First-principles data

DFT (r2SCAN) run on ZnNi4O5 in C2/m finished: cell volume V (Z = 2) = 183.2 Å³
MACE-MPA-0 (machine-learned potential) run on Fe2CuAuAs2 in #115 finished: cell volume V (6 atoms) = 90.40 Å³
hybrid DFT (HSE06) run on YHOS in #11 finished: cell volume V (Z = 2) = 123.4 Å³
r²SCAN+rVV10 run on B6P in R-3m finished: cell volume V (hexagonal axes) = 365.4 Å³, number of formula units Z = 6, volume per atom = 8.700 Å³
DFT (r2SCAN) run on beta-NaN3 finished: cell volume V (hexagonal axes) = 170.2 Å³, number of formula units Z = 3
DFT-PBEsol run on Ti4CaSrBa2O12 in #139 finished: cell volume V = 485.2 Å³, number of formula units Z = 2
MACE-MPA-0 (machine-learned potential) run on Ni2La2I in #187 finished: cell volume V (Z = 1) = 133.3 Å³
DFT (r2SCAN) run on RhIr3Ti4Sb4 in #215 finished: cell volume V = 230.6 Å³, number of atoms in the cell = 12